Q: What does r2SCAN+rVV10 give for BaLa2S4(102) (space group Pnma) (BaS-terminated, with Ba beneath)?
A: The γ_surf is 0.84 J/m2.

Q: What does r2SCAN meta-GGA give for Sr3LaIn2 (space group Pmc21)?
A: The lanthanum electric field gradient (V_zz) is 4.16 ×10²¹ V/m², the quadrupole asymmetry parameter for lanthanum is 0.04, the abs(C_Q) for La is 20.7 MHz and the highest zero-field quadrupole resonance frequency of the La nuclei is 4.44 MHz.